TcRh2 (R-3m)
functional: DFT (r2SCAN)
formation energy: -0.09 eV/atom

orthorhombic CuLiGe (Amm2)
functional: DFT (r2SCAN)
formation energy: -0.20 eV/atom

NaHgSb (P63mc)
functional: r2SCAN+rVV10
formation energy: -0.34 eV/atom

rhombohedral Ni4P3S5 (R3)
functional: DFT (r2SCAN)
formation energy: -0.40 eV/atom

MoCu (P4/mmm)
functional: DFT (LDA)
remark: doubtful: it includes the strain energy of another functional's geometry
formation energy: 0.22 eV/atom

shandite-type Pb2Pd3Se2
functional: DFT-PBEsol
formation energy: -0.41 eV/atom

LiAlGe (F-43m)
functional: DFT (LDA)
formation energy: -0.33 eV/atom

orthorhombic Ba2KGe2Cl (Cmmm)
functional: DFT (r2SCAN)
formation energy: -1.18 eV/atom

tetragonal Al5Mo3 (P4/mmm)
functional: PET-OMat-S (machine-learned potential)
formation energy: -0.12 eV/atom

rhombohedral AlLiK2F6 (R-3m)
functional: DFT-PBE
formation energy: -3.20 eV/atom

hexagonal SnZnBa (P63/mmc)
functional: DFT (r2SCAN)
formation energy: -0.64 eV/atom

alpha-PbSnF4 (P4/nmm)
functional: DFT (r2SCAN)
formation energy: -2.49 eV/atom

A15 SnV3
functional: DFT-PBE
remark: doubtful: it includes the strain energy of another functional's geometry
formation energy: 0.02 eV/atom
lab value: formation enthalpy -66.9 kJ/mol (cubic, 298 K)

vacancy-ordered double perovskite rubidium hexachloroplatinate
functional: DFT-PBEsol
formation energy: -1.31 eV/atom
lab value: formation enthalpy -1245.6 kJ/mol (298 K)

tetragonal calcium bromide iodide (CaIBr) (I4/m)
functional: DFT-PBE
formation energy: -1.85 eV/atom

monoclinic BiYPbSe4 (P2/m)
functional: DFT (r2SCAN)
formation energy: -1.09 eV/atom

MgSnO2 (P4mm)
functional: r2SCAN+rVV10
remark: doubtful: it includes the strain energy of another functional's geometry
formation energy: -2.00 eV/atom

cubic ordered CdSe0.25S0.75 (P-43m)
functional: MS2
remark: doubtful: it includes the strain energy of another functional's geometry
formation energy: -0.60 eV/atom

monoclinic Ga2Se5 (P21)
functional: r2SCAN+D4
formation energy: -0.46 eV/atom

cubic PtCoMn2 (Fm-3m)
functional: DFT (r2SCAN)
formation energy: -0.43 eV/atom

Ni2In-type strontium fluoride (P63/mmc)
functional: r2SCAN0
formation energy: -4.17 eV/atom
lab value: SrF2 (Fm-3m): formation enthalpy -289 kcal/mol (298 K)

monoclinic neodymium tantalate (NdTaO4) (P21)
functional: DFT (r2SCAN)
formation energy: -3.47 eV/atom

orthorhombic lanthanum tungsten nitride (LaWN3) (Pnma)
functional: DFT (r2SCAN)
formation energy: -1.18 eV/atom

BaSn(SO4)2 (P1), no spin
functional: DFT-PBE
formation energy: -1.78 eV/atom